At the HSE level, interstitial cobalt (Co_i) in polar orthorhombic ZrO2 shows an emission width at 300 K (electron capture at charge +2) of 0.74 eV.

At the r2SCAN with HSE06 band edges level, interstitial nickel (Ni_i) in Pb2ZrTiO6 (#160) (remark: further charges may be stable) shows an emission width at 300 K (hole capture at charge +1) of 0.63 eV.

According to r2SCAN with HSE06 band edges, an arsenic substitutional on silicon (As_Si) in gamma-Y2Si2O7 (#14) has an emission width at 300 K (hole capture at charge -1) of 0.80 eV.

According to r2SCAN with HSE06 band edges, a nitrogen substitutional on sulfur (N_S) in Ca3SeS2 (#164) has an emission width at 300 K (electron capture at charge 0) of 0.51 eV.

At the r2SCAN with HSE06 band edges level, Cl on O's site in BaGeOF4 (Pbcm) shows an emission width at 300 K (hole capture at charge -1) of 0.84 eV.

At the r2SCAN with HSE06 band edges level, a nitrogen substitutional on oxygen (N_O) in Bi10Mo3O24 (#5) (on the 4c site with fractional coordinates (0.18, 0.14, 0.84)) (remark: further charges may be stable) shows an emission width at 300 K (electron capture at charge 0) of 0.50 eV.

At the r2SCAN with HSE06 band edges level, a terbium substitutional on lithium (Tb_Li) in Li5ReO6 (#12) (4g site at (0, 0.32, 0)) (remark: further charges may be stable) shows an emission width at 300 K (hole capture at charge +1) of 0.66 eV.

According to r2SCAN with HSE06 band edges, F on O's site in Li4Ca(BO3)2 (Pnnm) (site 4g at 0.25 0.86 0) (remark: further charges may be stable) has an emission width at 300 K (hole capture at charge -1) of 1.13 eV.